Simulation summary

Formula  Symmetry  Functional  Net moment per formula unit [μB]
rhombohedral sodium hexabromoplatinate(IV) (Na2PtBr6)  R-3  r²SCAN+rVV10  0.00
cubic Pd24Y8B  Pm-3m  r2SCAN  0.00